Calculated properties

crystal, symmetry, case, theory, "Seebeck coefficient α (no doping, 600 K) [μV K⁻¹]"
InScSe2, R-3m, "temperature: 600, bands: hse06", "Boltzmann transport at a constant relaxation time (r2SCAN's bands fitted to HSE06's, with spin-orbit coupling)", 212